Within GGA-PBEsol, ordered BeHg2Te0.5Se2.5 in Cm, #8 (biaxially strained by -4.5% in the (001) plane) is found to have a lowest optical phonon frequency at Γ (imaginary shown as negative) of 24.12 1/cm.
NiMo5V6 in Immm, #71 was studied in r2SCAN meta-GGA, where its ρλ product along the least favorable axis equals 13.8 ×10⁻¹⁶ Ω m².
Ni8Si2As in Immm was studied in r2SCAN meta-GGA, where its 3d orbital population per Ni atom (occupied states) equals 8.9, its band center ε_3d − EF of occupied Ni states equals -2.15 eV, its 3p orbital population per Si atom (occupied states) equals 3.2, its band center ε_3p − EF of occupied Si states equals -4.88 eV, its 4s orbital population per As atom (occupied states) equals 1.6 and its band center ε_4s − EF of occupied As states equals -12.95 eV.
Within r2SCAN meta-GGA, Au3Ag2Pd in P21/m, #11 is found to have an unscreened plasma frequency of 6.50 eV, a root-mean-square Fermi velocity of 9.80 ×10⁵ m/s, a ρλ of 12.2 ×10⁻¹⁶ Ω m², a lowest plasma frequency ωp of 6.01 eV, an ωp,max of 7.00 eV and a ρ × λ (best axis) of 11.2 ×10⁻¹⁶ Ω m².
Within r2SCAN meta-GGA, Ti2Zn2SrO7 in Imm2, #44 (absolute temperature 600 K) is found to have a lattice thermal conductivity κL in the a direction of 3.8 W m-1 K-1, a lattice thermal conductivity κl in the b direction of 2.8 W m-1 K-1 and a c-axis lattice thermal conductivity of 2.5 W m-1 K-1.
ordered ZrGe0.75Si0.25 in Pm, #6 was studied in r2SCAN meta-GGA, where its ε″ (interband, 0.5 eV) equals 68, its ε″ (interband, 0.75 eV) equals 52, its ε″ (interband, 1 eV) equals 38, its ε″ (interband, 1.25 eV) equals 31, its ε″ (interband, 1.5 eV) equals 25 and its ε″ (interband, 2 eV) equals 18.
SnZrRh2 in I4/mmm, #139 was studied in r2SCAN meta-GGA, where its ⟨q_Bader⟩(Rh) equals -0.95 e, its ⟨q_Bader⟩(Zr) equals 1.66 e and its ⟨q_Bader⟩(Sn) equals 0.24 e.
Within r²SCAN+rVV10 shifted to the HSE06 gap, CH4FMgNa3O7P2 in P21/m, #11 is found to have a static refractive index n(0) of 1.55, a high-frequency dielectric constant of 2.39, a 589 nm refractive index of 1.56, a long-wavelength Δn of 0.021, an optical anisotropy Δn (589 nm) of 0.021 and a νd of 74.
Y8P3S4 in C2/m, #12 was studied in r2SCAN meta-GGA, where its partial DOS of Y 4d states at EF per eV and Y atom equals 0.57, its partial DOS of P 3p states at EF per eV and P atom equals 0.085 and its partial DOS of S 3p states at EF per eV and S atom equals 0.053.
Within HSE06 hybrid DFT, a disordered solid solution of GaAs0.375P0.625 in P63mc, #186 is found to have a calculated band gap including spin-orbit coupling of 1.81 eV.
Within r2SCAN meta-GGA, RuLa3Ca in Pmmm, #47 is found to have an ε″ (interband, 0.5 eV) of 64, an ε″ (interband, 0.75 eV) of 41, an ε″ (interband, 1 eV) of 31, an ε″ (interband, 1.25 eV) of 30, an ε″ (interband, 1.5 eV) of 22 and an ε″ (interband, 2 eV) of 16.
Within r2SCAN meta-GGA, Ga6InZn2 in C2/m, #12 is found to have an ε″ (interband, 0.5 eV) of 137, an ε″ (interband, 0.75 eV) of 110, an ε″ (interband, 1 eV) of 80, an ε″ (interband, 1.25 eV) of 68, an ε″ (interband, 1.5 eV) of 62 and an ε″ (interband, 2 eV) of 28.
Ir4CrV3 in Cmmm, #65 was studied in r2SCAN meta-GGA, where its mean-field critical temperature equals 823 K, its Weiss temperature θW equals -561 K and its energy span of the magnon dispersion equals 434 meV.
PbTm3C in Pm-3m, #221 was studied in phonons alone in r²SCAN, at 300 K, where its electron mean free path λ at 300 K (r2SCAN) equals 6.7 nm.
Ca2RbCl5 in Immm, #71 was studied in r²SCAN+rVV10, where its effective mass of electrons along the crystallographic a axis equals 0.73 m0, its electron m* (∥ b) equals 1.0 m0 and its effective mass of electrons along the crystallographic c axis equals 1.3 m0.
The (10-10) face of Ga3RuY3Ge2 in P-62m, #189 (6.0 Å thick film) was studied in WC (remark: doubtful: it includes the strain energy of another functional's geometry), where its surface energy equals 1.38 J/m2.
Within r2SCAN meta-GGA, Mn4AsPo2 in I4/mmm, #139 is found to have a r2SCAN saturation magnetization μ_0M_s of 0.00 T.
Within HSE06 hybrid DFT, a neutral Nb-on-Ru antisite (next to 4 Al, 3 Nb and 1 Ti) in Ti2NbRu6Al3 in P-3m1 (36-atom cell) is found to have a DOS within ~0.4 eV of EF of 0.383 states/eV per atom.
Sn3NiLa3Ge2 in P-62m, #189 was studied in r2SCAN meta-GGA, where its partial DOS of Ge 4p states at EF per eV and Ge atom equals 0.35.
GeB2F8 in C2/m, #12 was studied in r²SCAN+rVV10, where its energy above hull (E_hull) equals 40 meV atom⁻¹, its cohesive energy of the solid equals 4.93 eV per atom and its ρ_calc equals 3.40 g/cc.
Within r²SCAN with spin–orbit coupling, p-type carriers in YPSe3S in P-1, #2 is found to have a peak relaxation-time-normalized power factor at 300 K of 11 ×10¹⁰ W/(m K² s), a peak relaxation-time-normalized power factor at 600 K of 25 ×10¹⁰ W/(m K² s) and a peak relaxation-time-normalized power factor at 900 K of 35 ×10¹⁰ W/(m K² s).
Within DD-r²SCANH, BaZnTe2O7 in Ama2 (-3% biaxial strain in the (001) plane) is found to have a calculated band gap of 4.83 eV.
Within r²SCAN with spin–orbit coupling, p-type carriers in CdHg2Te2S in Cmc21, #36 (remark: The undoped crystal's own electrons and holes change the coefficient by 10 μV/K or more up to 10¹⁸ per cm³ at 300 K, up to 10¹⁹ at 600 K and up to 10²⁰ at 900 K, and the second set's often at heavier doping and lower temperature too. Those values, of which some even have their sign reversed, hang on the gap, and on giving electrons and holes the same relaxation time. r2SCAN usually makes a gap too narrow. HSE06 gives these bands a gap of 0.47 eV) is found to have a S (900 K, doping 1e+18 cm⁻³) of -97 uV/K, a S (900 K, doping 1e+19 cm⁻³) of -15 uV/K, a S (900 K, doping 1e+20 cm⁻³) of 228 uV/K and a S (900 K, doping 1e+21 cm⁻³) of 99 uV/K.
Within r²SCAN+rVV10, NdCd (100) (Pm-3m)/ZnRh2O4 (100) (Fd-3m) (remark: this method failed a lab check: work of separation) is found to have an ideal work of separation (W_sep) of 5.52 J/m2.